triclinic K6Fe3Br14 [P1] by r²SCAN+U+rVV10 → m_h* along a 5.5 m₀
triclinic Er(ClO4)3·H2O [P-1] by r²SCAN → hole effective mass along a direction 18° from [1−10] 42 m₀
C24H40O6 [P-1] by r²SCAN+rVV10 → m_h* along a 2.8 m₀
GdFeO3-type BiRhO3 by r²SCAN → hole effective mass along b 1.5 m₀, m_h* along a 1.9 m₀, m_h* (∥ c) 1.9 m₀
orthorhombic K2AuSb [Cmcm] by r²SCAN+rVV10 → m_h* (∥ c) 1.3 m₀, hole effective mass along b 1.6 m₀, m_h* along a 2.3 m₀
monoclinic RaPt2S4 [P21/m] by r²SCAN → effective hole mass along a direction 2° from the a axis 1.3 m₀, hole effective mass along b 2.0 m₀, hole effective mass at 2° from the normal to the ab plane 2.3 m₀
C12H13NO5 [P-1] by r²SCAN+rVV10 → hole effective mass along a direction 6° from [1−11] 1.6 m₀, hole effective mass along a direction 15° from [11−1] 3.4 m₀
triclinic C24H36N2O6S2 [P-1] by r²SCAN+rVV10 → m_h* along a 6.0 m₀
orthorhombic NaPbClF2 [Cmcm] by r²SCAN → m_h* along a 0.99 m₀, m_h* (∥ c) 7.8 m₀, hole effective mass along b 33 m₀
Ba2MgO3 [C2/c] by r²SCAN → hole effective mass perpendicular to the ab plane 2.1 m₀, hole effective mass along b 5.2 m₀, m_h* along a 6.2 m₀
monoclinic CsSeO2Cl [P21/m] by r²SCAN → m_h* along a 0.45 m₀, hole effective mass along b 20 m₀, hole effective mass perpendicular to the ab plane 21 m₀
orthorhombic BaTeS3 [Pna21] by r²SCAN+rVV10 → m_h* (∥ c) 0.30 m₀, hole effective mass along b 0.48 m₀, m_h* along a 1.4 m₀
orthorhombic BaFeN3 [Pmc21] by r²SCAN → m_h* along a 1.3 m₀, m_h* (∥ c) 1.5 m₀, hole effective mass along b 28 m₀
tetragonal LiCu2VSe4 [P-42m] by r²SCAN → valence-band hole effective mass within the ab plane 0.48 m₀
monoclinic YCrF7 [P21/c] by r²SCAN+U → effective hole mass along a direction 3° from the a axis 9.9 m₀, hole effective mass along b 18 m₀
keutschite (AgCu2AsS4) by r²SCAN → valence-band hole effective mass within the ab plane 0.70 m₀, m_h* (∥ c) 0.48 m₀
monoclinic Cu2UO2(AsO4)2 [C2/m] by r²SCAN → hole effective mass along a direction 22° from [101] 2.5 m₀, hole effective mass along b 6.7 m₀, m* of holes at 23° from the c-axis 38 m₀
tetragonal Rb2MgZnF6 [P4/mmm] by r²SCAN → valence-band hole effective mass within the ab plane 9.4 m₀, m_h* (∥ c) 0.89 m₀
tetragonal Li2GeMoN4 [I-4] by r²SCAN → valence-band hole effective mass within the ab plane 2.8 m₀, m_h* (∥ c) 1.6 m₀
triclinic C16H12Cd3N2O16 [P-1] by r²SCAN+rVV10 → m_h* (14° from a*) 2.9 m₀, effective mass of holes at 8° to the b-axis 4.9 m₀
monoclinic Sr4SeS3 [C2/m] by r²SCAN+rVV10 → hole effective mass along b 0.72 m₀, hole effective mass along a direction 2° from [10−1] 0.95 m₀, hole effective mass at 24° from the normal to the ab plane 1.2 m₀
triclinic BaCr2PaO8 [P-1] by r²SCAN+U → effective hole mass along a direction 3° from the a axis 2.0 m₀, effective mass of holes at 16° to the b-axis 17 m₀, hole effective mass at 3° from the normal to the ab plane 25 m₀
monoclinic Na5SiAs3 [P21/c] by r²SCAN → hole effective mass at 8° from the normal to the ab plane 0.98 m₀, hole effective mass along b 3.0 m₀, effective hole mass along a direction 8° from the a axis 3.8 m₀
orthorhombic Rb4BrCl3 [Cmmm] by r²SCAN+rVV10 → m_h* (∥ c) 2.0 m₀, m_h* along a 15 m₀
tetragonal Na4TiS4 [P-421c] by r²SCAN → valence-band hole effective mass within the ab plane 1.7 m₀, m_h* (∥ c) 3.5 m₀
hexagonal LiN3·H2O [P63/mcm] by r²SCAN → valence-band hole effective mass within the ab plane 3.6 m₀, m_h* (∥ c) 1.2 m₀
trigonal CsRb(BH4)2 [P-3m1] by r²SCAN → valence-band hole effective mass within the ab plane 5.9 m₀, m_h* (∥ c) 10 m₀
triclinic C24H18N4O6PdS2 [P-1] by r²SCAN+rVV10 → effective hole mass m_h parallel to [10−1] 3.8 m₀
rhombohedral TlCd3(CO3)4 [R32] by r²SCAN → valence-band hole effective mass within the ab plane 4.0 m₀, m_h* (∥ c) 3.9 m₀
monoclinic TlCrGeSe3 [P21/m] by r²SCAN+rVV10 → hole effective mass along b 0.20 m₀, effective hole mass along a direction 2° from the a axis 0.37 m₀, hole effective mass at 2° from the normal to the ab plane 6.9 m₀
triclinic AuAsSe4 [P-1] by r²SCAN+rVV10 → hole effective mass along a direction 7° from [111] 0.89 m₀, hole effective mass along a direction 14° from [11−1] 1.4 m₀, hole effective mass along a direction 12° from [1−10] 3.1 m₀
tetragonal Ba13Sn8Si6P22 [I-42m] by r²SCAN+rVV10 → valence-band hole effective mass within the ab plane 1.8 m₀, m_h* (∥ c) 9.0 m₀